Simulation summary

| Compound | Space group | Method | Result |
|---|---|---|---|
| spinel magnesium manganite | #141 | r²SCAN+U | magnesium electric field gradient (V_zz) -0.52 ×10²¹ V/m²; η_Q(Mg) 0.23; magnitude of the Mg quadrupole coupling constant 2.51 MHz; maximum magnesium nuclear quadrupole resonance (NQR) frequency 0.745 MHz; manganese electric field gradient (V_zz) 1.68 ×10²¹ V/m²; η_Q(Mn) 0.88 |
| Mo1 Ta4 V1 | #123 | r²SCAN | vanadium electric field gradient (V_zz) 1.49 ×10²¹ V/m²; η_Q(V) 0.00; magnitude of the V quadrupole coupling constant 1.88 MHz; maximum vanadium nuclear quadrupole resonance (NQR) frequency 0.403 MHz |
| As2 Ba1 In1 Tl1 | #12 | r²SCAN+rVV10 | barium electric field gradient (V_zz) 3.39 ×10²¹ V/m²; η_Q(Ba) 0.34; magnitude of the Ba quadrupole coupling constant 19.3 MHz; maximum barium nuclear quadrupole resonance (NQR) frequency 9.84 MHz; thallium electric field gradient (V_zz) -14.2 ×10²¹ V/m²; η_Q(Tl) 0.65 |
| Ti4Pt2O | Fd-3m | r²SCAN | oxygen electric field gradient (V_zz) 1.00 ×10²¹ V/m²; η_Q(O) 0.00; magnitude of the O quadrupole coupling constant 0.622 MHz; maximum oxygen nuclear quadrupole resonance (NQR) frequency 0.186 MHz |
| CoFeF4 | P21/c | r²SCAN+U | cobalt electric field gradient (V_zz) -9.65 ×10²¹ V/m²; η_Q(Co) 0.23; magnitude of the Co quadrupole coupling constant 98.0 MHz; maximum cobalt nuclear quadrupole resonance (NQR) frequency 20.9 MHz; iron electric field gradient (V_zz) 16.6 ×10²¹ V/m²; η_Q(Fe) 0.29 |
| Cl6 Pa1 Tl1 | #148 | r²SCAN+rVV10 | thallium electric field gradient (V_zz) 1.85 ×10²¹ V/m²; η_Q(Tl) 0.00; protactinium electric field gradient (V_zz) 0.087 ×10²¹ V/m²; η_Q(Pa) 0.00; chlorine electric field gradient (V_zz) 4.16 ×10²¹ V/m²; η_Q(Cl) 0.42 |
| TiNb2Si6 | C222 | r²SCAN | titanium electric field gradient (V_zz) 1.66 ×10²¹ V/m²; η_Q(Ti) 0.79; magnitude of the Ti quadrupole coupling constant 9.93 MHz; maximum titanium nuclear quadrupole resonance (NQR) frequency 1.99 MHz; niobium electric field gradient (V_zz) 1.89 ×10²¹ V/m²; η_Q(Nb) 0.60 |
| Ba2 Bi6 Zn1 | #12 | r²SCAN+rVV10 | barium electric field gradient (V_zz) 3.07 ×10²¹ V/m²; η_Q(Ba) 0.12; magnitude of the Ba quadrupole coupling constant 17.5 MHz; maximum barium nuclear quadrupole resonance (NQR) frequency 8.79 MHz; zinc electric field gradient (V_zz) -2.15 ×10²¹ V/m²; η_Q(Zn) 0.75 |
| Zr2V3Fe | R-3m | r²SCAN | zirconium electric field gradient (V_zz) 2.78 ×10²¹ V/m²; η_Q(Zr) 0.00; magnitude of the Zr quadrupole coupling constant 11.8 MHz; maximum zirconium nuclear quadrupole resonance (NQR) frequency 3.55 MHz; vanadium electric field gradient (V_zz) -1.58 ×10²¹ V/m²; η_Q(V) 0.51 |
| Cr2 O6 Y1 | #162 | r²SCAN+U | yttrium electric field gradient (V_zz) -1.06 ×10²¹ V/m²; η_Q(Y) 0.00; chromium electric field gradient (V_zz) -0.76 ×10²¹ V/m²; η_Q(Cr) 0.00; magnitude of the Cr quadrupole coupling constant 2.75 MHz; maximum chromium nuclear quadrupole resonance (NQR) frequency 1.38 MHz |
| As4 Ce1 Cs2 In2 | #12 | r²SCAN+rVV10 | cesium electric field gradient (V_zz) -5.49 ×10²¹ V/m²; η_Q(Cs) 0.35; magnitude of the Cs quadrupole coupling constant 0.455 MHz; maximum cesium nuclear quadrupole resonance (NQR) frequency 0.096 MHz; indium electric field gradient (V_zz) -5.06 ×10²¹ V/m²; η_Q(In) 0.77 |
| C2H3Cl3GaN | #62 | r²SCAN+rVV10 | gallium electric field gradient (V_zz) 4.93 ×10²¹ V/m²; η_Q(Ga) 0.03; magnitude of the Ga quadrupole coupling constant 20.4 MHz; maximum gallium nuclear quadrupole resonance (NQR) frequency 10.2 MHz; nitrogen electric field gradient (V_zz) -2.81 ×10²¹ V/m²; η_Q(N) 0.00 |
| Cd1 H1 K2 S4 Sb1 | #2 | r²SCAN+rVV10 | cadmium electric field gradient (V_zz) 5.06 ×10²¹ V/m²; η_Q(Cd) 0.39; antimony electric field gradient (V_zz) -27.8 ×10²¹ V/m²; η_Q(Sb) 0.04; magnitude of the Sb quadrupole coupling constant 366 MHz; maximum antimony nuclear quadrupole resonance (NQR) frequency 110 MHz |
| Cu1 Sc1 Se3 Sn1 | #12 | r²SCAN | copper electric field gradient (V_zz) -1.30 ×10²¹ V/m²; η_Q(Cu) 0.99; magnitude of the Cu quadrupole coupling constant 6.89 MHz; maximum copper nuclear quadrupole resonance (NQR) frequency 3.97 MHz; scandium electric field gradient (V_zz) 1.03 ×10²¹ V/m²; η_Q(Sc) 0.47 |
| Rb2ReO4 | C2/m | r²SCAN | rhenium electric field gradient (V_zz) 12.1 ×10²¹ V/m²; η_Q(Re) 0.72; magnitude of the Re quadrupole coupling constant 569 MHz; maximum rhenium nuclear quadrupole resonance (NQR) frequency 158 MHz |
| Au3 Ga4 La2 Mg1 | #115 | r²SCAN | lanthanum electric field gradient (V_zz) 7.92 ×10²¹ V/m²; η_Q(La) 0.17; magnitude of the La quadrupole coupling constant 39.4 MHz; maximum lanthanum nuclear quadrupole resonance (NQR) frequency 8.43 MHz; magnesium electric field gradient (V_zz) -0.97 ×10²¹ V/m²; η_Q(Mg) 0.00 |
| Li2AcAlO4 | I-42m | r²SCAN | lithium electric field gradient (V_zz) 0.35 ×10²¹ V/m²; η_Q(Li) 0.00; magnitude of the Li quadrupole coupling constant 0.342 MHz; maximum lithium nuclear quadrupole resonance (NQR) frequency 0.171 MHz; aluminum electric field gradient (V_zz) -0.141 ×10²¹ V/m²; η_Q(Al) 0.00 |
| La2CuSe | Cmcm | r²SCAN+rVV10 | copper electric field gradient (V_zz) 5.75 ×10²¹ V/m²; η_Q(Cu) 0.00; magnitude of the Cu quadrupole coupling constant 30.6 MHz; maximum copper nuclear quadrupole resonance (NQR) frequency 15.3 MHz; selenium electric field gradient (V_zz) -0.99 ×10²¹ V/m²; η_Q(Se) 0.16 |
| SrCa2Ag | P4mm | r²SCAN | strontium electric field gradient (V_zz) -1.51 ×10²¹ V/m²; η_Q(Sr) 0.00; magnitude of the Sr quadrupole coupling constant 11.1 MHz; maximum strontium nuclear quadrupole resonance (NQR) frequency 1.85 MHz; silver electric field gradient (V_zz) -0.39 ×10²¹ V/m²; η_Q(Ag) 0.00 |
| UO2(SeO4) (uranyl selenate) | #14 | r²SCAN | uranium electric field gradient (V_zz) 83.4 ×10²¹ V/m²; η_Q(U) 0.18; selenium electric field gradient (V_zz) -1.44 ×10²¹ V/m²; η_Q(Se) 0.78 |
| K2Mn(SeO4)2·2H2O | P-1 | r²SCAN+U | potassium electric field gradient (V_zz) 1.31 ×10²¹ V/m²; η_Q(K) 0.51; magnitude of the K quadrupole coupling constant 1.91 MHz; maximum potassium nuclear quadrupole resonance (NQR) frequency 0.995 MHz; manganese electric field gradient (V_zz) 1.92 ×10²¹ V/m²; η_Q(Mn) 0.62 |
| CuPd3O6 | P1 | r²SCAN+U | copper electric field gradient (V_zz) -12.1 ×10²¹ V/m²; η_Q(Cu) 0.29; magnitude of the Cu quadrupole coupling constant 64.2 MHz; maximum copper nuclear quadrupole resonance (NQR) frequency 32.6 MHz |
| C1 Ge1 La2 O7 | #2 | r²SCAN | germanium electric field gradient (V_zz) 4.45 ×10²¹ V/m²; η_Q(Ge) 0.88; magnitude of the Ge quadrupole coupling constant 21.1 MHz; maximum germanium nuclear quadrupole resonance (NQR) frequency 3.29 MHz; carbon electric field gradient (V_zz) 3.05 ×10²¹ V/m²; η_Q(C) 0.14 |
| CoPt2Zn | P4/mmm | r²SCAN | cobalt electric field gradient (V_zz) -6.22 ×10²¹ V/m²; η_Q(Co) 0.00; magnitude of the Co quadrupole coupling constant 63.1 MHz; maximum cobalt nuclear quadrupole resonance (NQR) frequency 13.5 MHz; zinc electric field gradient (V_zz) -2.18 ×10²¹ V/m²; η_Q(Zn) 0.00 |
| Ba2 Ga1 Zn4 | #11 | r²SCAN | gallium electric field gradient (V_zz) 4.08 ×10²¹ V/m²; η_Q(Ga) 0.43; magnitude of the Ga quadrupole coupling constant 16.9 MHz; maximum gallium nuclear quadrupole resonance (NQR) frequency 8.69 MHz |
| Ba1 F6 K1 Tl1 | #163 | r²SCAN | barium electric field gradient (V_zz) 4.05 ×10²¹ V/m²; η_Q(Ba) 0.00; magnitude of the Ba quadrupole coupling constant 23.1 MHz; maximum barium nuclear quadrupole resonance (NQR) frequency 11.6 MHz; fluorine electric field gradient (V_zz) 9.47 ×10²¹ V/m²; η_Q(F) 0.10 |
| Ge1 P1 Sc2 | #63 | r²SCAN | germanium electric field gradient (V_zz) -11.2 ×10²¹ V/m²; η_Q(Ge) 0.37; magnitude of the Ge quadrupole coupling constant 53.0 MHz; maximum germanium nuclear quadrupole resonance (NQR) frequency 8.73 MHz; phosphorus electric field gradient (V_zz) -2.19 ×10²¹ V/m²; η_Q(P) 0.09 |
| F2 O2 Pd1 Ra1 Sr1 | #107 | r²SCAN | radium electric field gradient (V_zz) -36.0 ×10²¹ V/m²; η_Q(Ra) 0.00; strontium electric field gradient (V_zz) -0.87 ×10²¹ V/m²; η_Q(Sr) 0.00; magnitude of the Sr quadrupole coupling constant 6.38 MHz; maximum strontium nuclear quadrupole resonance (NQR) frequency 1.06 MHz |
| ErAgSi | P-62m | r²SCAN | silver electric field gradient (V_zz) -1.73 ×10²¹ V/m²; η_Q(Ag) 0.06 |
| Fe1 Na2 O12 P3 Sn1 | #5 | r²SCAN+U | iron electric field gradient (V_zz) 2.09 ×10²¹ V/m²; η_Q(Fe) 0.20; tin electric field gradient (V_zz) 1.04 ×10²¹ V/m²; η_Q(Sn) 0.79 |
| Fe3 Ni2 Pd1 | #65 | r²SCAN | nickel electric field gradient (V_zz) -0.22 ×10²¹ V/m²; η_Q(Ni) 0.33; magnitude of the Ni quadrupole coupling constant 0.848 MHz; maximum nickel nuclear quadrupole resonance (NQR) frequency 0.431 MHz; palladium electric field gradient (V_zz) 0.41 ×10²¹ V/m²; η_Q(Pd) 0.67 |
| Bi1 Cs2 O6 Pa1 | #225 | r²SCAN | cesium electric field gradient (V_zz) 0.00 ×10²¹ V/m²; bismuth electric field gradient (V_zz) 0.00 ×10²¹ V/m²; protactinium electric field gradient (V_zz) 0.00 ×10²¹ V/m²; oxygen electric field gradient (V_zz) 11.3 ×10²¹ V/m²; η_Q(O) 0.00; magnitude of the O quadrupole coupling constant 6.97 MHz |